formula & symmetry & method & result \\
\hline
K$_{3}$Cu$_{2}$GeP$_{3}$ & Cmcm, no. 63 & r2SCAN & volume of the unit cell 832.0 Å³; number of formula units Z 4; volume per atom 23.11 Å³ \\
Mg$_{4}$As$_{2}$Se & Fd$\bar{3}$m, no. 227 & r2SCAN+rVV10 & volume of the unit cell 1362 Å³; number of atoms in the cell 56 \\
AgCdVO$_{4}$ & Pnma, no. 62 & r2SCAN & volume of the unit cell (Z = 4) 374.6 Å³; volume per atom 13.38 Å³ \\
Ta$_{4}$Se$_{3}$S$_{5}$ & R3m, no. 160 & r2SCAN+D3(BJ) & volume of the unit cell (hexagonal axes) 748.5 Å³; number of formula units Z 3 \\
RaCeN$_{2}$ & P4/nmm, no. 129 & r2SCAN & volume of the unit cell (Z = 2) 173.2 Å³ \\
CaPtIn$_{2}$ & Cmcm, no. 63 & r2SCAN & volume of the unit cell 362.9 Å³; number of formula units Z 4 \\
Y$_{2}$Pd$_{2}$Sn & Cmmm, no. 65 & r2SCAN & volume of the unit cell (Z = 2) 222.7 Å³ \\
L12 LuPd$_{3}$ & - & r2SCAN & volume of the unit cell 66.40 Å³; number of atoms in the cell 4; volume per atom 16.60 Å³ \\
Pt$_{4}$Mg$_{3}$In$_{5}$ & P$\bar{4}$3m, no. 215 & PET-OMat-S (machine-learned potential) & volume of the unit cell (12 atoms) 263.4 Å³ \\
TaMoW$_{2}$ & P4/mmm, no. 123 & PBE & volume of the unit cell (Z = 1) 65.88 Å³ \\
AgCuIn$_{2}$S$_{4}$ & I$\bar{4}$2m, no. 121 & HISS & volume of the unit cell (Z = 2) 363.4 Å³ \\
hexagonal ReB2 & P63/mmc & PET-OMat-S (machine-learned potential) & volume of the unit cell 55.00 Å³; number of atoms in the cell 6 \\